Computed values

compound; space group; functional; remark; magnetic moment [μB per formula unit]
Sr2Cd3O5; R3m; r2SCAN meta-GGA; -; 0.00
K2BaB3CN2; #5; r2SCAN+rVV10; the magnetic order is undecided; 0.84